First-principles data

* orthorhombic CaGe(010) surface (space group #63): r2SCAN surface energy γ 0.5 J/m^2